Compound & Symmetry & Case & Method & Remark & Result \\
\hline
(O2)RuF5 & Immm, orthorhombic & - & r2SCAN+rVV10 & - & Ru 4d electron count per atom (filled states) 5.3; mean energy of the filled ruthenium 4d states measured from the Fermi level -5.21 eV; O 2p electron count per atom (filled states) 3.6; mean energy of the filled oxygen 2p states measured from the Fermi level -4.99 eV; F 2p electron count per atom (filled states) 5.4; mean energy of the filled fluorine 2p states measured from the Fermi level -4.32 eV \\
Au$_{2}$PtIn & P4/mmm & - & r2SCAN meta-GGA & metallic, and in good metals electrons carry most of the heat & ratio of bulk modulus to shear modulus 11.3; longitudinal sound velocity v$_{L}$ 3.27 km s⁻¹; shear wave velocity 0.92 km s⁻¹; v$_{m}$ 1.05 km s⁻¹; T$_{Debye}$ 120 K; κ$_{min}$ 0.42 W/m·K \\
AuSbSe & C2/m & cell parameters taken from AuSbTe & HSE06 hybrid DFT & - & computed E$_{g}$ 0.00 eV \\
K2YNpTe4 & P2/m & - & r2SCAN+rVV10 & - & average Bader volume per K atom 22.3 Å³; average Bader volume per Y atom 16.8 Å³; average Bader volume per Np atom 23.9 Å³; average Bader volume per Te atom 50.5 Å³ \\
YIn(BO$_{3}$)$_{2}$ & R$\bar{3}$ & - & r2SCAN meta-GGA & - & elastic tensor component C$_{11}$ 299 GPa; elastic tensor component C$_{12}$ 131 GPa; elastic tensor component C$_{13}$ 113 GPa; elastic tensor component C$_{33}$ 182 GPa; elastic tensor component C$_{44}$ 67.7 GPa; elastic tensor component C$_{14}$ 25.9 GPa \\
LiZn$_{2}$GaO$_{4}$ & Pmn2$_{1}$ & - & r2SCAN meta-GGA & - & formation energy -1.92 eV atom⁻¹ \\
Ca$_{2}$YNbO$_{6}$ & P2$_{1}$/c & - & r2SCAN meta-GGA & - & cell volume per atom 13.1 Å3/atom \\
LaRu$_{3}$Si$_{2}$ & P6/mmm & - & r2SCAN meta-GGA & - & plasma frequency ω$_{p}$ 2.43 eV; rms band velocity at the Fermi level 3.81 ×10⁵ m/s; resistivity–mean free path product (ρλ) 34.2 ×10⁻¹⁶ Ω m²; minimum plasma frequency 1.90 eV; ħω_p (max) 3.25 eV; ρλ along the most favorable axis 20.4 ×10⁻¹⁶ Ω m² \\